Crystal  Space group  Case  experiment  Method  Remark  Result
Hf3MoN6  R3  -  -  r²SCAN  -  density 9.70 g/cm³; energy above competing phases 109 meV/atom; cohesive energy 6.68 eV/atom
PtRhTe6  R-3  -  -  r2SCAN+rVV10  -  states at the Fermi level 0.42 per eV per atom
Sr2Cu3As4  P-4m2  -  -  r²SCAN  -  density 6.09 g/cm³
tantalum trisulfide  C2/m  -  -  r2SCAN+rVV10  -  rms displacement at 298 K (Ta, a) 0.082 Å; rms displacement at 298 K (Ta, b) 0.068 Å; rms displacement at 298 K (Ta, c) 0.075 Å; rms displacement at 298 K (S, a) 0.094 Å; rms displacement at 298 K (S, b) 0.081 Å; rms displacement at 298 K (S, c) 0.090 Å
Rb2Ce2Fe4O9  Cmmm  -  -  HSE  -  calculated least direct gap 1.32 eV
Ba7Sb3N2  I4/mmm  -  -  GGA-PBEsol  -  density of states within about 0.4 eV of the Fermi level 0.555 states/eV per atom
Rb2SiAs2  Ibam  (010)-oriented surface, Rb-terminated, with As beneath  -  r2SCAN+rVV10  -  outer atoms move out from slab middle (Rb) 0.03 Å
Ca3RuO6  R-3  -  -  r²SCAN  -  mean phonon frequency 331 cm-1; Debye temperature of the mean phonon frequency 635 K; widest phonon gap 23 cm-1; zero point energy 61.5 meV/atom; isochoric specific heat at 298 K 0.626 J/(g K)
In2B2NSb3  P3m1  -  -  PET-OMAD-S (machine-learned potential)  -  volume 20.5 Å³ per atom
Sm3GaO6  Cmc21  -  -  r²SCAN  -  electron Frohlich coupling 1.84; electron polaron binding 121 meV; electron polaron mass 0.67 m_e; hole Frohlich coupling 4.53; hole polaron binding 309 meV; mean longitudinal polar phonon 64 meV
I4/mcm Co2B(211) on Fm-3m Cu(100)  -  -  -  r2SCAN+rVV10  -  work of separation 3.50 J/m²; shortest distance across 2.02 Å; contact potential 0.401 eV
Ra2MgCaSe4  P2/m  at the lattice parameters of Ba2MgCaSe4  -  GGA-PBEsol  -  static dielectric constant 15.0
VFeCoSi  P4222  -  -  PBEsol+DMFT  -  calculated band gap 0.00 eV
ordered Mg0.75Cd0.25S  P-43m  p-type conduction  -  HSE06 + SOC  -  Seebeck coefficient at 600 K (doping 1e+18 per cm³) 770 μV/K; Seebeck coefficient at 600 K (doping 1e+19 per cm³) 572 μV/K; Seebeck coefficient at 600 K (doping 1e+20 per cm³) 375 μV/K; Seebeck coefficient at 600 K (doping 1e+21 per cm³) 190 μV/K
Ca3UZr2N6  C2/m  -  -  r²SCAN  -  volume 13.8 Å³ per atom
LiBe2PH2  P21/m  -  -  r²SCAN  -  energy above hull 0.0 meV/atom; cohesive energy 3.25 eV/atom; density 1.37 g/cm³
CaPdAu  Imma  -  -  r²SCAN  -  density of states within about 0.2 eV of the Fermi level 0.284 states/eV per atom
La2Cu4AgAl3  P-4m2  -  -  r²SCAN  -  plasma frequency 4.11 eV; rms Fermi velocity 4.39 ×10⁵ m/s; resistivity times mean free path 13.9 ×10⁻¹⁶ Ω m²; lowest plasma frequency 3.33 eV; highest plasma frequency 4.45 eV; resistivity times mean free path along best axis 11.9 ×10⁻¹⁶ Ω m²
rock-salt rubidium iodide  Fm-3m  -  static permittivity 4.94 (298 K, at 5 kHz)  r2SCANh  -  static dielectric constant 4.8
Li3VO4·8H2O  P1  electron carriers  -  r2SCAN + SOC  The electrons are so heavy that they may hop rather than move in bands, which the calculation assumes  highest power factor over relaxation time (300 K) 4.7 ×10¹⁰ W/(m K² s); highest power factor over relaxation time (600 K) 3.3 ×10¹⁰ W/(m K² s); highest power factor over relaxation time (900 K) 2.4 ×10¹⁰ W/(m K² s)
Rb2PoCl6  I4/m  -  -  GGA-PBEsol  -  formation energy -1.41 eV per atom
MgIrTlH6  P312  -  -  r²SCAN  -  electron density of states mass 0.78 m_e; effective density of conduction states at 300 K 1.7e+19 per cm³; distance to the next conduction band 2.49 eV; hole mass 0.62 m_e; hole density of states mass 0.88 m_e; effective density of valence states at 300 K 2.1e+19 per cm³
Bi3In3S8  R-3m  electrons  -  r2SCAN + SOC  The undoped crystal's own electrons and holes change the coefficient by 10 μV/K or more up to 10²⁰ per cm³ at 300 K, up to 10²¹ at 600 K and up to 10²¹ at 900 K, and the second set's often at heavier doping and lower temperature too. Those values hang on the overlap, and on giving electrons and holes the same relaxation time. r2SCAN can close a real gap. HSE06 gives these bands no gap  Seebeck coefficient at 900 K (doping 1e+18 per cm³) -6 μV/K; Seebeck coefficient at 900 K (doping 1e+19 per cm³) -6 μV/K; Seebeck coefficient at 900 K (doping 1e+20 per cm³) -5 μV/K; Seebeck coefficient at 900 K (doping 1e+21 per cm³) 0 μV/K
Y5RuIr2  Pbam  -  -  r²SCAN  -  calculated band gap 0.00 eV